{"formula": "La(N3)3", "sg": "P-1", "xc": "DFT-r2SCAN", "atomic volume [Å^3/atom]": 19.7}
{"formula": "KSnN", "sg": "P63mc", "xc": "optB86b-vdW", "atomic volume [Å^3/atom]": 20.5}
{"formula": "CoBr2·2H2O", "sg": "C2/m", "xc": "r²SCAN+rVV10", "atomic volume [Å^3/atom]": 13.3}
{"formula": "chalcopyrite LiInTe2", "sg": "I-42d", "xc": "DFT-PBEsol", "atomic volume [Å^3/atom]": 32.4}
{"formula": "chalcopyrite ZnSiAs2", "xc": "PET-OMAD-S (machine-learned potential)", "atomic volume [Å^3/atom]": 21.4}
{"formula": "CuAu-ordered Ga0.5Al0.5N", "case": "(001)-plane biaxial strain: +1%", "xc": "r²SCAN+rVV10", "atomic volume [Å^3/atom]": 11.0}
{"formula": "YB6", "sg": "Pm-3m", "xc": "DFT-PBE", "atomic volume [Å^3/atom]": 9.8}
{"formula": "RbBH4", "sg": "Pnma", "xc": "DFT-r2SCAN", "atomic volume [Å^3/atom]": 13.8}